Simulation summary

compound  space group  functional  result
ilmenite-type MgMnO3  -  r2SCAN+rVV10  unit cell volume (hexagonal axes) 285.9 Å³; number of formula units Z 6
Y16HfN19  P4mm  r²SCAN  cell volume V 534.2 Å³; number of atoms in the cell 36
rhombohedral Li4Mg  R-3m, no. 166  r2SCAN+rVV10  unit cell volume (hexagonal axes, 15 atoms) 315.6 Å³; volume per atom 21.04 Å³
orthorhombic Y-124  Cmmm, no. 65  SCAN  conventional cell volume 400.8 Å³; number of atoms in the cell 30